Computed values

r2SCAN+U gives copper(II) hexafluorotitanate [C2/c, #15] a field gradient Vzz (Cu) of 30.1 ×10²¹ V/m², a field gradient's asymmetry (Cu) of 0.14, a quadrupole coupling size (Cu) of 160 MHz, a highest NQR line (Cu) of 80.4 MHz, a field gradient Vzz (Ti) of 3.78 ×10²¹ V/m² and a field gradient's asymmetry (Ti) of 0.33.
r2SCAN predicts that Ta<sub>3</sub>C<sub>2</sub> [R-3m, #166] has a field gradient Vzz (C) of -0.06 ×10²¹ V/m² and a field gradient's asymmetry (C) of 0.00.
r2SCAN predicts that Ca3CuGa3Sn2 [P-62m] has a field gradient Vzz (Sn) of -25.9 ×10²¹ V/m² and a field gradient's asymmetry (Sn) of 0.00.
r2SCAN predicts that Rh<sub>2</sub>CaO<sub>4</sub> [Pnma, #62] has a field gradient Vzz (Ca) of -0.96 ×10²¹ V/m², a field gradient's asymmetry (Ca) of 0.16, a quadrupole coupling size (Ca) of 0.946 MHz and a highest NQR line (Ca) of 0.202 MHz.
r2SCAN+rVV10 gives RhAg<sub>2</sub>LiBr<sub>6</sub> [R3, #146] a field gradient Vzz (Li) of 0.033 ×10²¹ V/m², a field gradient's asymmetry (Li) of 0.00, a quadrupole coupling size (Li) of 0.032 MHz, a highest NQR line (Li) of 0.016 MHz, a field gradient Vzz (Rh) of 1.04 ×10²¹ V/m² and a field gradient's asymmetry (Rh) of 0.00.
r2SCAN+rVV10 predicts that ZrTl<sub>2</sub>I<sub>4</sub>Cl<sub>2</sub> [C2/m, #12] has a field gradient Vzz (Tl) of 2.72 ×10²¹ V/m², a field gradient's asymmetry (Tl) of 0.67, a field gradient Vzz (Zr) of -10.5 ×10²¹ V/m², a field gradient's asymmetry (Zr) of 0.03, a quadrupole coupling size (Zr) of 44.7 MHz and a highest NQR line (Zr) of 13.4 MHz.
r2SCAN predicts that CuMgY<sub>4</sub> [F-43m, #216] has a field gradient Vzz (Mg) of -0.01 ×10²¹ V/m², a field gradient Vzz (Cu) of 8.15 ×10²¹ V/m², a field gradient's asymmetry (Cu) of 0.00, a quadrupole coupling size (Cu) of 43.4 MHz and a highest NQR line (Cu) of 21.7 MHz.
r2SCAN+rVV10 gives K2Ag2TeSe4 [C2/m] a field gradient Vzz (Te) of 8.19 ×10²¹ V/m² and a field gradient's asymmetry (Te) of 0.96.